Computed values

crystal	symmetry	method	phonon-limited electrical resistivity at 300 K in the lowest-resistivity direction [μΩ cm]	maximum-to-minimum directional resistivity ratio	ρ$_{ph}$(77 K) from Ziman's resistivity formula [μΩ cm]	phonon-limited temperature coefficient of resistivity α (300 K) [% per K]	Drude scattering time τ at 300 K [fs]	DFT-PBEsol intraband plasma frequency [eV]
CaLu2PbPo2	P-3m1	DFT-PBEsol	45.82	1.55	10.48	0.35	32.2	1.71